Calculated properties

* LaAu₅ [P4/mmm]: PBEsol conventional cell volume (Z = 1) 118.7 Å³
* A15 Mo3Al [Pm-3n]: r2SCAN conventional cell volume 121.5 Å³, number of formula units Z 2
* Sn₂SiN₄ [Imma]: r2SCAN conventional cell volume 321.4 Å³, number of formula units Z 4
* HfGe [Fm-3m]: r2SCAN conventional cell volume (Z = 4) 158.9 Å³
* Cd₂SnSiP₄ [I4̄]: r2SCAN+rVV10 conventional cell volume 368.6 Å³, number of formula units Z 2
* LaMgPd [P6̄2m]: PBEsol conventional cell volume 208.1 Å³, number of atoms in the cell 9
* HfNbMnFe [F4̄3m]: PET-OMat-S (machine-learned potential) conventional cell volume 238.4 Å³, number of formula units Z 4
* ordered Sn₀.₅Si₀.₅O₂ [F4̄3m]: PBEsol conventional cell volume (24 atoms) 537.8 Å³